Calculated properties

GeSiO4 (P21/c); SevenNet-l3i5 (machine-learned potential); cell volume V: 105.6 Å³; number of atoms in the cell: 12
ScPd5P (scandium palladium phosphide) (P4/mmm); r2SCAN+D3(BJ); cell volume V: 105.6 Å³; number of atoms in the cell: 7; volume per atom: 15.08 Å³